{"compound": "Ti2TcHg", "space_group": "P4/mmm", "method": "the RPA on formation and cohesion (on PBEsol's orbitals)", "RPA cohesive energy [eV/atom]": 4.34}
{"compound": "intermetallic LiCa₂In", "space_group": "Fm3̄m, no. 225", "method": "the RPA on formation and cohesion (on PBEsol's orbitals)", "RPA cohesive energy [eV/atom]": 2.03}
{"compound": "intermetallic Li₂AuAl", "space_group": "F4̄3m, no. 216", "method": "the RPA on formation and cohesion (on PBEsol's orbitals)", "RPA cohesive energy [eV/atom]": 2.82, "formation energy E_f at the RPA level [eV/atom]": -0.49}
{"compound": "Heusler Rh2CuSn", "space_group": "Fm-3m", "method": "the RPA on formation and cohesion (on PBEsol's orbitals)", "RPA cohesive energy [eV/atom]": 4.69}
{"compound": "barium ruthenium silicide BaRu₂Si₂", "space_group": "I4/mmm, no. 139", "method": "the RPA on formation and cohesion (on PBEsol's orbitals)", "RPA cohesive energy [eV/atom]": 5.26, "formation energy E_f at the RPA level [eV/atom]": -0.57}
{"compound": "S₄SnTe", "space_group": "P3̄m1, no. 164", "method": "the RPA on formation and cohesion (on PBEsol's orbitals)", "RPA cohesive energy [eV/atom]": 2.85}
{"compound": "strontium titanium oxide Sr₃TiO₅", "space_group": "C2, no. 5", "method": "the RPA on formation and cohesion (on PBEsol's orbitals)", "RPA cohesive energy [eV/atom]": 5.50}
{"compound": "Ba2TiO4", "space_group": "C2/m", "method": "the RPA on formation and cohesion (on PBEsol's orbitals)", "RPA cohesive energy [eV/atom]": 5.70}